DFT results

## MoO2 (10-1) [P21/c] deposited on ZrSe3 (001) [P21/m]
r²SCAN+rVV10 results
minimum distance across the interface d_min: 3.16 Å
interface dipole potential step ΔV: 0.594 eV

## Ta6S (10-1) [C2/c] deposited on Zr3GeO8 (001) [I-42m]
r²SCAN+rVV10 results
minimum distance across the interface d_min: 1.99 Å
interface dipole potential step ΔV: -0.21 eV

## Pm-3m SrHg(100) on Pbcn CaB2O4(101)
r²SCAN+rVV10 results
minimum distance across the interface d_min: 2.41 Å
interface dipole potential step ΔV: 0.71 eV

## Sr (0001) [P63/mmc] deposited on GeSe (001) [Pnma]
r²SCAN+rVV10 results
minimum distance across the interface d_min: 2.96 Å
interface dipole potential step ΔV: -1.55 eV

## I4/mmm Gd2BiO2(001) on I4/mmm Sr2TiO4(001)
r²SCAN+rVV10 results
minimum distance across the interface d_min: 2.25 Å
interface dipole potential step ΔV: 2.88 eV

## Ti3B4 (001) [Immm] deposited on Na2S (110) [Fm-3m]
r²SCAN+rVV10 results
minimum distance across the interface d_min: 2.52 Å
interface dipole potential step ΔV: 1.48 eV

## Pt (100) [Fm-3m] deposited on Al2O3 (100) [C2/m]
r²SCAN+rVV10 results
minimum distance across the interface d_min: 2.45 Å
interface dipole potential step ΔV: 1.42 eV

## Co2Si (001) [Pnma] deposited on CdSe (110) [F-43m]
r²SCAN+rVV10 results
minimum distance across the interface d_min: 2.31 Å
interface dipole potential step ΔV: 0.15 eV

## AuSn (0001) [P63/mmc] deposited on ZrO2 (101) [P42/nmc]
r²SCAN+rVV10 results
minimum distance across the interface d_min: 2.10 Å

## Fm-3m Ir(100) on Pnma CaMnO3(010)
r²SCAN+rVV10 results
minimum distance across the interface d_min: 1.98 Å
interface dipole potential step ΔV: -0.62 eV

## TiSi2 (010) [Cmcm] deposited on InP (110) [F-43m]
r²SCAN+rVV10 results
minimum distance across the interface d_min: 2.40 Å
interface dipole potential step ΔV: -0.66 eV

## P63mc MoN(10-10) on F-43m BeS(110)
r²SCAN+rVV10 results
minimum distance across the interface d_min: 1.60 Å

## Co (0001) [P63/mmc] deposited on BN (0001) [P63/mmc]
r²SCAN+rVV10 results
minimum distance across the interface d_min: 2.15 Å
interface dipole potential step ΔV: 1.53 eV

## AuZn (100) [Pm-3m] deposited on ScAlN2 (010) [Pmc21] [wurtzite (10-10)]
r²SCAN+rVV10 results
minimum distance across the interface d_min: 1.93 Å
interface dipole potential step ΔV: 2.41 eV

## Yb3Si5 (10-10) [P-62m] deposited on CdS (10-10) [P63mc]
r²SCAN+rVV10 results
minimum distance across the interface d_min: 2.65 Å
interface dipole potential step ΔV: -1.96 eV

## Ti (0001) [P63/mmc] deposited on Ba3V2O8 (0001) [R-3m]
r²SCAN+rVV10 results
minimum distance across the interface d_min: 1.98 Å
interface dipole potential step ΔV: 4.16 eV